Task: estimate the optB88-vdW result for HfTiVTe₆ [P3m1, #156] (remark: another spin order may be lower).
Answer: net magnetic moment 1.21 μB per formula unit

Q: What does r2SCAN+U give for BaNiO₂ [P2₁/m, #11]?
A: The total spin moment per formula unit is 2.0 μB.

Task: estimate the r2SCAN+rVV10 result for Ca4Te3Se [P-4m2].
Answer: net moment per formula unit 0.00 μB

Task: estimate the MGGAC result for Na₂BaFeV₂O₈ [P3̄m1, #164].
Answer: magnetic moment per formula unit 3.99 μB

Q: What does r2SCAN+rVV10 give for RbSbS3 [P21]?
A: The magnetic moment per formula unit is 0.00 μB.

Q: What does rSCAN give for TaCo₄Ga₃ [I4/mmm, #139]?
A: The magnetic moment is 2.62 μB per formula unit.

Task: estimate the r2SCAN result for Ca₄ZrTi₃O₁₂ [R3, #146].
Answer: magnetic moment 0.00 μB/formula unit

Q: What does r2SCAN give for GdZnSi [P6̄m2, #187]?
A: The magnetic moment is 7.39 μB per formula unit.

Q: What does PBE give for Tm₃YO₆ [R3̄, #148] (remark: 4f moments left out)?
A: The magnetic moment is 0.00 μB/formula unit.

Task: estimate the HSE12s result for MnFeAl₂ [Fm3̄m, #225].
Answer: magnetic moment 6.51 μB per formula unit

Q: What does PBE give for TaCrCo2As2 [I-42d]?
A: The magnetic moment is 3.0 μB per formula unit.

Task: estimate the r2SCAN+rVV10 result for KGeCl3 [R-3].
Answer: magnetic moment 0.00 μB/formula unit